We ran LDA on trigonal ordered GaAs₀.₈₇₅P₀.₁₂₅ (space group P3m1) and found that its conventional cell volume (16 atoms) is 348.0 Å³.

When Pt4Cu (space group R-3m) is calculated with r²SCAN, the conventional cell volume (hexagonal axes) is 220.1 Å³, the number of atoms in the cell is 15 and the volume per atom is 14.68 Å³.

We ran optPBE-vdW on orthorhombic PtFeCo₆ (space group Cmmm) and found that its conventional cell volume is 188.6 Å³, its number of atoms in the cell is 16 and its volume per atom is 11.79 Å³.

When monoclinic ZrMo₂Mn₉ (space group Cm) is calculated with r²SCAN, the conventional cell volume (24 atoms) is 340.1 Å³.

When TiTaN2 (space group P63/mmc) is calculated with r²SCAN, the conventional cell volume is 80.56 Å³, the number of atoms in the cell is 8 and the volume per atom is 10.07 Å³.

When tetragonal Ba₂SrSnO (space group P4/mmm) is calculated with r²SCAN, the conventional cell volume is 155.0 Å³ and the number of formula units Z is 1.

We ran PET-OMAD-S (machine-learned potential) on ReSi (space group P213) and found that its conventional cell volume is 107.8 Å³, its number of atoms in the cell is 8 and its volume per atom is 13.48 Å³.

We ran MACE-MPA-0 (machine-learned potential) on tetragonal Na₂WOCl₅ (space group I4mm) and found that its conventional cell volume (Z = 2) is 532.6 Å³ and its volume per atom is 29.59 Å³.

We ran PET-OMat-S (machine-learned potential) on tetragonal CZTS (space group I-42m) and found that its conventional cell volume is 325.3 Å³ and its number of atoms in the cell is 16.

When orthorhombic MgMnSe₂ (space group Pnnm) is calculated with r²SCAN, the conventional cell volume (8 atoms) is 162.3 Å³.

We ran SevenNet-0 (machine-learned potential) on orthorhombic KTiSSe (space group Pmm2) and found that its conventional cell volume is 121.8 Å³ and its number of atoms in the cell is 4.

When rhombohedral ZrNb₂Si₂C₅ (space group R3m) is calculated with HISS, the conventional cell volume (hexagonal axes) is 386.5 Å³ and the number of formula units Z is 3.

We ran LDA on rhombohedral W₂CSi (space group R-3m) and found that its conventional cell volume (hexagonal axes) is 149.5 Å³, its number of formula units Z is 3 and its volume per atom is 12.46 Å³.

When Li3Ag (space group I4/mmm) is calculated with GGA-PBEsol, the conventional cell volume is 128.8 Å³ and the number of atoms in the cell is 8.

When Mg2BeCd2HgTe6 (space group Pm) is calculated with SCAN, the conventional cell volume is 383.8 Å³ and the number of formula units Z is 1.

We ran r2SCAN+rVV10 on rhombohedral HfSi₂N₄ (space group R-3) and found that its conventional cell volume (hexagonal axes) is 1498 Å³ and its number of formula units Z is 18.

When wurtzite zinc selenide (space group P6₃mc) is calculated with PET-OMat-S (machine-learned potential), the conventional cell volume is 94.59 Å³ and the number of formula units Z is 2.

We ran r²SCAN on rhombohedral Fe₃RuSi₄ (space group R3) and found that its conventional cell volume (hexagonal axes) is 278.4 Å³, its number of formula units Z is 3 and its volume per atom is 11.60 Å³.

We ran r²SCAN on trigonal BaTi(PO₄)₂ (space group P-3m1) and found that its conventional cell volume (Z = 1) is 169.4 Å³ and its volume per atom is 14.12 Å³.

We ran r²SCAN on Ba2ZnAs2 (space group Ibam) and found that its conventional cell volume (20 atoms) is 614.8 Å³.

When Ti7Si4N13 (space group R-3m) is calculated with r²SCAN, the conventional cell volume (hexagonal axes, Z = 3) is 722.2 Å³.

When tetragonal ordered Mg₀.₅Hg₀.₅Te (space group I-42d) is calculated with HSE, the conventional cell volume is 552.3 Å³ and the number of atoms in the cell is 16.

When rhombohedral La₂Co₂Sn (space group R-3m) is calculated with r2SCAN+rVV10, the conventional cell volume (hexagonal axes) is 419.5 Å³ and the number of atoms in the cell is 15.

When monoclinic ZrPtSe₃Te (space group Cm) is calculated with rev-vdW-DF2, the conventional cell volume is 294.7 Å³ and the number of formula units Z is 2.